ZnCoF6 (R-3, no. 148)
functional: r2SCAN+U
elastic tensor component C11: 76.8 GPa
elastic tensor component C12: 2.5 GPa
elastic tensor component C13: 39.3 GPa
elastic tensor component C33: 115 GPa
elastic tensor component C44: 51.5 GPa
elastic tensor component C14: -21.0 GPa